{"formula": "Fe5Co2PtNi2", "sg": "#123", "xc": "PET-OMat-S (machine-learned potential)", "volume of the unit cell [Å³]": 119.9, "number of formula units Z": 1, "volume per atom [Å³]": 11.99}
{"formula": "Li2MgSiS4", "sg": "Pmn21", "xc": "PBE0", "conventional cell volume (16 atoms) [Å³]": 322.1}
{"formula": "CoNiAl2", "sg": "#123", "xc": "CHGNet 0.3.0 (machine-learned potential)", "unit cell volume (Z = 1) [Å³]": 47.27}
{"formula": "La3IrO6", "sg": "#148", "xc": "HSE06 hybrid DFT", "unit-cell volume (hexagonal axes, Z = 6) [Å³]": 923.4}
{"formula": "BaSr2Ga4", "sg": "#71", "xc": "r2SCAN meta-GGA", "volume of the unit cell (Z = 2) [Å³]": 424.2}
{"formula": "Mg3Ta2N4", "sg": "#164", "xc": "r2SCAN meta-GGA", "volume of the conventional unit cell (Z = 8) [Å³]": 830.9}
{"formula": "Al2B4PAs5", "sg": "#8", "xc": "DFT (PBEsol)", "unit cell volume [Å³]": 384.3, "number of atoms in the cell": 24, "volume per atom [Å³]": 16.01}
{"formula": "Ca3CdO4", "sg": "#221", "xc": "vdW-DF", "cell volume V (8 atoms) [Å³]": 116.0}